| compound | space group | functional | conduction-band Fröhlich electron–phonon coupling constant | electron polaron binding energy Ep [meV] | e⁻ polaron eff. mass [m0] | hole polaron coupling constant (Froehlich alpha) | E_bind of the hole polaron [meV] | polaronic hole mass [m0] |
|---|---|---|---|---|---|---|---|---|
| wurtzite BAs | P63mc | r2SCAN | 0.006 | 0.53 | 0.31 | 0.005 | 0.46 | 0.37 |